Calculated properties

r2SCAN gives TaCr3Al2C2 [P3m1, #156] an average QTAIM atomic volume of Ta of 14.5 Å^3, an average QTAIM atomic volume of Cr of 11.2 Å^3, an average QTAIM atomic volume of Al of 14.6 Å^3 and an average QTAIM atomic volume of C of 9.9 Å^3. r2SCAN predicts that SrYIr4 [F-43m, #216] has an Ir–Ir nearest-neighbor distance of 2.69 angstrom, a nearest-neighbour bond length d(Sr–Ir) of 3.16 angstrom and a nearest-neighbour bond length d(Y–Ir) of 3.16 angstrom. r2SCAN gives the O_{C}–V_{C} center in 3C-SiC [F-43m, #216] a complex binding energy (energy released on pairing) for (O_{C}–V_{C})⁺⁴ formed from O_{C}⁺² + V_{C}⁺² of -1.60 eV, a complex binding energy (energy released on pairing) for (O_{C}–V_{C})⁺³ formed from O_{C}⁺² + V_{C}⁺¹ of -0.18 eV, a complex binding energy (energy released on pairing) for (O_{C}–V_{C})⁺² formed from O_{C}⁺² + V_{C}⁰ of 1.28 eV, a complex binding energy (energy released on pairing) for (O_{C}–V_{C})⁺¹ formed from O_{C}⁺¹ + V_{C}⁰ of 1.76 eV and a complex binding energy (energy released on pairing) for (O_{C}–V_{C})⁰ formed from O_{C}⁰ + V_{C}⁰ of 2.09 eV. r²SCAN+U+rVV10 gives CaCoF6 [R-3, #148] a computed energy band gap of 2.03 eV. HSE03 predicts that Re2CoSn3 [Cmmm, #65] has a D(E) averaged from about 0.4 eV below to about 0.4 eV above EF of 0.464 states/eV per atom. r2SCAN predicts that Ba5AgZn4 [P4/mmm, #123] has a bulk modulus B0 of 23 GPa. r²SCAN+rVV10 gives FrNbS3 [Pnma, #62] an electric field gradient Vzz at Fr of -5.02 ×10²¹ V/m², an EFG asymmetry parameter η at the Fr site of 0.54, an electric field gradient Vzz at Nb of 7.18 ×10²¹ V/m², an EFG asymmetry parameter η at the Nb site of 0.19, a Nb quadrupolar coupling constant CQ (absolute value) of 55.6 MHz and a frequency of the uppermost Nb NQR line of 9.24 MHz. HSE06 gives a (010) thin film of FeCo2B (approximately 10 Å thick) (remark: doubtful) an electron work function of 3.89 eV.